| crystal | symmetry | method | result |
|---|---|---|---|
| Hf6Rh7Ga16 | Fm-3m | r2SCAN | distance to the convex hull 46 meV per atom; E$_{coh}$ 4.85 eV atom⁻¹; total density of states (TDOS) at E$_{F}$ 0.47 per eV per atom; bare Sommerfeld coefficient 31.9 mJ/(mol K²); crystal density 10.51 g/cc; energy of formation including the spin-orbit interaction -0.647 eV atom⁻¹ |
| InFe$_{8}$Zr$_{3}$ | R3m | r2SCAN | distance to the convex hull 17 meV per atom; E$_{coh}$ 4.90 eV atom⁻¹; total density of states (TDOS) at E$_{F}$ 0.65 per eV per atom; bare Sommerfeld coefficient 18.2 mJ/(mol K²); crystal density 7.82 g/cc |
| Al$_{5}$Si | P$\bar{6}$2m | r2SCAN | distance to the convex hull 131 meV per atom; E$_{coh}$ 3.64 eV atom⁻¹; total density of states (TDOS) at E$_{F}$ 0.39 per eV per atom; bare Sommerfeld coefficient 5.52 mJ/(mol K²); crystal density 2.89 g/cc |
| SnPd$_{6}$Cr | P4/mmm | r2SCAN | distance to the convex hull 21 meV per atom; E$_{coh}$ 4.23 eV atom⁻¹; total density of states (TDOS) at E$_{F}$ 0.89 per eV per atom; bare Sommerfeld coefficient 16.72 mJ/(mol K²); crystal density 10.91 g/cc; energy of formation including the spin-orbit interaction -0.306 eV atom⁻¹ |